formula, symmetry, functional, remark, result, observed
SiSeS, "C2/m, No. 12", r2SCAN+rVV10, -, density 2.93 g/cm³, "SiSeS (phase not stated): density 2.67 g/cm³ (orthorhombic, shock-synthesised, X-ray density)"
Sc8C3O6, "P-31m, No. 162", DFT-r2SCAN, -, density 3.90 g/cm³; energy above competing phases 65 meV/atom; cohesive energy 6.83 eV/atom, -
rubidium zinc telluride (Rb2Zn3Te4), "Ibam, No. 72", DFT-r2SCAN, -, density 4.84 g/cm³; energy above competing phases 2 meV/atom; cohesive energy 2.50 eV/atom, -
amorphous 13.7Bi2O3-10.6Ta2O5-75.8TeO2 (mol%), -, r2SCAN+rVV10, a learned potential made the glass, density 6.619 g/cm³; Young's modulus 54.069 GPa; mean coordination of the cations 4.711; mean bond length 2.066 Å; formation energy -1.554 eV/atom, -
amorphous Al0.55Si0.38Y0.07O1.271N0.279, -, r2SCAN+rVV10, a learned potential made the glass, density 3.043 g/cm³; Young's modulus 131.234 GPa; mean coordination of the cations 4.303; mean bond length 1.811 Å; formation energy -2.768 eV/atom, -
radium cobalt oxide (RaCoO3), "P63/mmc, No. 194", r2SCAN+U, -, density 7.89 g/cm³; formation energy with spin-orbit coupling -1.898 eV/atom, -
chromium niobium oxide (Cr2Nb2O11), "R-3m, No. 166", r2SCAN+U, -, density 3.50 g/cm³; energy above competing phases 3 meV/atom, -
protactinium zirconium nitride (Pa2ZrN3), "P63/mmc, No. 194", DFT-r2SCAN, -, density 11.70 g/cm³; energy above competing phases 56 meV/atom; cohesive energy 7.25 eV/atom; states at Fermi level 0.38 per eV per atom, -
rubidium mercury telluride (Rb2HgTe), "Fm-3m, No. 225", DFT-HSE06, -, density 5.023 g/cm³; mean distance to the nearest neighbour 3.770 Å; lattice constant a 8.707 Å; mean distance from the Rb site to its 8 nearest neighbours 3.770 Å, -
barium vanadium antimonide (BaV2Sb2), "C2/m, No. 12", DFT-r2SCAN, -, density 5.86 g/cm³; energy above competing phases 189 meV/atom; cohesive energy 3.77 eV/atom; states at Fermi level 0.46 per eV per atom, -
zinc cadmium sulfide (ZnCd3S4), "Pm-3m, No. 221", DFT-r2SCAN, -, density 5.678 g/cm³; mean distance to the nearest neighbour 2.687 Å; lattice constant a 5.374 Å; mean distance from Cd to its 6 nearest neighbours 2.687 Å; mean distance from Zn to its 6 nearest neighbours 2.687 Å, -
cesium mercury tin telluride (Cs2HgSnTe4), "I-42m, No. 121", r2SCAN+rVV10, -, density 5.86 g/cm³; energy above competing phases -23 meV/atom; cohesive energy 2.70 eV/atom, -
lutetium nickelate perovskite, "P21/c, No. 14", r2SCAN+U, -, density 9.10 g/cm³; energy above competing phases -5 meV/atom, -
Cd31PoSe24S8, "Cm, No. 8", HSEsol, -, density 5.54 g/cm³; energy above competing phases 24 meV/atom, -
barium iron tungsten nitride (Ba3FeWN5), "Pmma, No. 51", DFT-r2SCAN, -, density 5.98 g/cm³; energy above competing phases 148 meV/atom; cohesive energy 5.06 eV/atom, -
fcc cadmium, -, DFT-r2SCAN, -, density 8.61 g/cm³; cohesive energy 1.05 eV/atom; states at Fermi level 0.323 per eV per atom, "Cd (P63/mmc): density 8.69 g/cm³ (273 K, rolled); Cd (hcp, P63/mmc): cohesive energy 1.16 eV per atom (0 K)"